Calculated properties

Q: What does r²SCAN+rVV10 give for O1 Rb3 Se3 V1 [Pnma, orthorhombic]?
A: The cell volume is 966.7 Å³ and the number of atoms in the cell is 32.

Q: What does DFT (PBEsol) give for Cl2 H2 O2 Pb1 Sr1 [Cm, monoclinic]?
A: The unit cell volume (Z = 2) is 276.3 Å³.

Q: What does SOGGA11 give for Cd1 S1 Se1 Zn1 [P2/m, monoclinic]?
A: The cell volume V is 156.9 Å³ and the number of atoms in the cell is 8.

Task: estimate the PET-MAD-S 1.6+D3(BJ) (machine-learned potential) result for Na3 P1 S4 [I-43m, cubic].
Answer: cell volume 326.0 Å³, number of atoms in the cell 16 and volume per atom 20.38 Å³

Q: What does HSE06 hybrid DFT give for In1 K1 Se4 Ta1 Tl1 [I222, orthorhombic]?
A: The conventional cell volume is 514.5 Å³ and the number of atoms in the cell is 16.

Q: What does r2SCAN meta-GGA give for Cl3 F1 Nb1 Rb2 [Immm, orthorhombic] (remark: doubtful: two programs disagree under PBEsol)?
A: The unit cell volume (Z = 2) is 355.6 Å³ and the volume per atom is 25.40 Å³.

Q: What does SevenNet-0 (machine-learned potential) give for Ge2 Ni1 [Cmce, orthorhombic]?
A: The cell volume is 367.0 Å³ and the number of atoms in the cell is 24.

Task: estimate the optB88-vdW result for Al1 Ti1 Zr2 [I4/mmm, tetragonal].
Answer: volume of the conventional unit cell 158.6 Å³ and number of atoms in the cell 8